Calculated properties

When Rh2SbTe2 (space group P63/mmc) is calculated with r²SCAN+rVV10, the unscreened plasma energy of free electrons is 4.30 eV, the least unscreened plasma energy over polarisations is 3.11 eV, the lowest plasmon is 18.44 eV, the plasmonic quality −ε1/ε2 at 633 nm is 0.38, the sunlight absorbed by an opaque piece is 41 % and the daylight through a 10 nm film is 29 %. We ran r2SCAN on cubic CuInIrMg (space group F-43m) and found that its unscreened plasma energy of free electrons is 6.87 eV, its lowest plasmon is 13.73 eV, its plasmonic quality −ε1/ε2 at 633 nm is 0.71, its sunlight absorbed by an opaque piece is 32 %, its daylight through a 10 nm film is 41 % and its mean interband ε2 from 800 to 2500 nm is 29. When orthorhombic Al6Ni5 (space group Immm) is calculated with r2SCAN, the unscreened plasma energy of free electrons is 5.06 eV, the least unscreened plasma energy over polarisations is 4.41 eV, the lowest plasmon is 17.97 eV, the plasmonic quality −ε1/ε2 at 633 nm is 0.19, the sunlight absorbed by an opaque piece is 38 % and the daylight through a 10 nm film is 41 %. We ran r2SCAN on orthorhombic Al2BaInMg (space group Imm2) and found that its unscreened plasma energy of free electrons is 3.83 eV, its least unscreened plasma energy over polarisations is 2.67 eV, its lowest plasmon is 11.14 eV, its sunlight absorbed by an opaque piece is 43 %, its daylight through a 10 nm film is 20 % and its width of hyperbolic range is 0.00 eV. When Pd3AuSn6 (space group R-3m) is calculated with r2SCAN, the unscreened plasma energy of free electrons is 5.77 eV, the least unscreened plasma energy over polarisations is 4.53 eV, the lowest plasmon is 13.29 eV, the plasmonic quality −ε1/ε2 at 633 nm is 0.34, the sunlight absorbed by an opaque piece is 30 % and the daylight through a 10 nm film is 16 %. When cubic Ru3Ta (space group Pm-3m) is calculated with r2SCAN, the unscreened plasma energy of free electrons is 7.96 eV, the lowest plasmon is 10.48 eV, the plasmonic quality −ε1/ε2 at 633 nm is 0.28, the sunlight absorbed by an opaque piece is 30 %, the daylight through a 10 nm film is 21 % and the mean interband ε2 from 800 to 2500 nm is 48. When YbPd2SiP (space group I4mm) is calculated with r2SCAN, the unscreened plasma energy of free electrons is 4.07 eV, the least unscreened plasma energy over polarisations is 3.68 eV, the lowest plasmon is 16.31 eV, the plasmonic quality −ε1/ε2 at 633 nm is 0.12, the sunlight absorbed by an opaque piece is 47 % and the daylight through a 10 nm film is 38 %. We ran r2SCAN on tetragonal HfMoZr (space group I4mm) and found that its unscreened plasma energy of free electrons is 4.48 eV, its least unscreened plasma energy over polarisations is 3.50 eV, its lowest plasmon is 12.84 eV, its sunlight absorbed by an opaque piece is 42 %, its daylight through a 10 nm film is 24 % and its width of hyperbolic range is 0.00 eV. We ran r2SCAN on Ca2IrCu2 (space group C2/c) and found that its unscreened plasma energy of free electrons is 3.28 eV, its least unscreened plasma energy over polarisations is 2.87 eV, its lowest plasmon is 7.76 eV, its plasmonic quality −ε1/ε2 at 633 nm is 0.04, its sunlight absorbed by an opaque piece is 44 % and its daylight through a 10 nm film is 27 %. We ran r2SCAN on Sr4Pt2Al3 (space group C2/m) and found that its unscreened plasma energy of free electrons is 3.00 eV, its least unscreened plasma energy over polarisations is 2.33 eV, its lowest plasmon is 8.58 eV, its plasmonic quality −ε1/ε2 at 633 nm is 0.63, its sunlight absorbed by an opaque piece is 41 % and its daylight through a 10 nm film is 43 %. We ran r2SCAN on monoclinic BiPbPd2 (space group Cm) and found that its unscreened plasma energy of free electrons is 4.09 eV, its least unscreened plasma energy over polarisations is 3.43 eV, its lowest plasmon is 10.76 eV, its plasmonic quality −ε1/ε2 at 633 nm is 0.39, its sunlight absorbed by an opaque piece is 33 % and its daylight through a 10 nm film is 18 %. We ran r2SCAN on La6Ru2Pd (space group C2/m) and found that its unscreened plasma energy of free electrons is 3.37 eV, its least unscreened plasma energy over polarisations is 2.80 eV, its lowest plasmon is 10.52 eV, its sunlight absorbed by an opaque piece is 45 %, its daylight through a 10 nm film is 23 % and its width of hyperbolic range is 0.00 eV. We ran r²SCAN+rVV10 on tetragonal Bi2InZr2 (space group P4/mbm) and found that its unscreened plasma energy of free electrons is 2.61 eV, its least unscreened plasma energy over polarisations is 2.42 eV, its lowest plasmon is 14.97 eV, its sunlight absorbed by an opaque piece is 47 %, its daylight through a 10 nm film is 22 % and its width of hyperbolic range is 0.00 eV. We ran r2SCAN on orthorhombic MgNiZn (space group Imma) and found that its unscreened plasma energy of free electrons is 5.37 eV, its least unscreened plasma energy over polarisations is 3.85 eV, its lowest plasmon is 12.58 eV, its plasmonic quality −ε1/ε2 at 633 nm is 0.13, its sunlight absorbed by an opaque piece is 36 % and its daylight through a 10 nm film is 29 %. We ran r2SCAN on monoclinic AuCu2Ga2 (space group C2/m) and found that its unscreened plasma energy of free electrons is 6.83 eV, its least unscreened plasma energy over polarisations is 6.02 eV, its lowest plasmon is 13.07 eV, its plasmonic quality −ε1/ε2 at 633 nm is 0.80, its sunlight absorbed by an opaque piece is 25 % and its daylight through a 10 nm film is 22 %. We ran r2SCAN on La2Pd4PtGe3 (space group P-4m2) and found that its unscreened plasma energy of free electrons is 4.58 eV, its least unscreened plasma energy over polarisations is 2.84 eV, its lowest plasmon is 13.03 eV, its plasmonic quality −ε1/ε2 at 633 nm is 0.22, its sunlight absorbed by an opaque piece is 40 % and its daylight through a 10 nm film is 33 %.